DFT results

Au3TaTe4 (P-43m, no. 215), temperature: 300, bands: hse06, carriers: holes, doping: 19; phonons at Γ and the response to a field (r²SCAN+rVV10); static permittivity, as AMSET was given it: 10.5; polar phonon's effective energy: 9 meV
BeCdSi2As4 (I-4), temperature: 600, bands: hse06, carriers: holes, doping: 19; phonons at Γ and the response to a field (r²SCAN); static permittivity, as AMSET was given it: 12.3; polar phonon's effective energy: 39 meV
PoSe2 (P-3m1), temperature: 300, bands: hse06, carriers: electrons, doping: 19; phonons at Γ and the response to a field (r²SCAN+rVV10); static permittivity, as AMSET was given it: 74.9; polar phonon's effective energy: 21 meV
Ag2InAlTe4 (I-4, no. 82); phonons at Γ and the response to a field (r²SCAN+rVV10); static permittivity, as AMSET was given it: 10.7; polar phonon's effective energy: 22 meV